Computed values

amorphous Ta80Si20 alloy by r2SCAN meta-GGA (remark: a learned potential made the glass; this method failed its lab check) → total thermal conductivity at 300 K 4.64 W/(m K), electronic thermal conductivity at 300 K 4.17 W/(m K), vibrational thermal conductivity at 300 K 0.47 W/(m K)
post-perovskite CaPtO3(110) deposited on Ruddlesden-Popper Ba2ZrS4(001) by r²SCAN+rVV10 → work of separation 1.27 J/m², shortest distance across 2.32 Å, interface dipole 2.23 eV
BeC2Y2 (I4/mmm) by r²SCAN+rVV10 → net magnetic moment 0.0 μB per atom
D022 Pt3V (I4/mmm), under biaxial strain of +3% in the (100) plane by DFT (PBEsol) → lowest optical phonon at the zone centre (negative if imaginary) 100.8 cm⁻¹